## Ni4Pt5CoFe2 [P1]
GGA-PBEsol results
remark: another spin order may be lower
net moment: 12.01 μB/formula unit

## Be7Co [Fm-3m]
r2SCAN meta-GGA results
net moment: 0.00 μB/formula unit

## Sn2Ba6OS [P2_1/c]
r2SCAN meta-GGA results
net moment: 0.00 μB/formula unit

## WFeNaK3O8 [P3m1]
r2SCAN+U results
net moment: 0.00 μB/formula unit

## CrInCs2Cl6 [Fm-3m]
GGA-PBEsol results
remark: not the ground state
net moment: 3.0 μB/formula unit

## Zn2TeS [I-42d]
r2SCAN+rVV10 results
net moment: 0.00 μB/formula unit

## perovskite TiYO3 [Pnma]
vdW-DF2 results
net moment: 1.0 μB/formula unit

## Li6SbN [Cmme]
r2SCAN+rVV10 results
net moment: 0.00 μB/formula unit

## Pd2P3S [P2_1]
r2SCAN+rVV10 results
net moment: 0.00 μB/formula unit

## NaHCl2 [R-3m]
GGA-PBE results
net moment: 0.00 μB/formula unit

## Co5Pd4 [I4/mmm]
GGA-PBEsol results
remark: doubtful; another spin order may be lower
net moment: 10.28 μB/formula unit

## Na2Cl3F6 [C2/c]
r2SCAN meta-GGA results
net moment: 1.00 μB/formula unit

## GdTe3 [Cmcm]
optB88-vdW results
remark: the magnetic order is undecided
net moment: 0.00 μB/formula unit

## AlCo2CrY2 [C2/m]
r2SCAN meta-GGA results
remark: another spin order may be lower
net moment: 4.46 μB/formula unit

## NiNa2O2 [P-3m1]
r2SCAN meta-GGA results
remark: another spin order may be lower
net moment: 1.54 μB/formula unit

## Ti2VSi2 [P4/mbm]
r2SCAN meta-GGA results
remark: the magnetic order is undecided
net moment: 0.00 μB/formula unit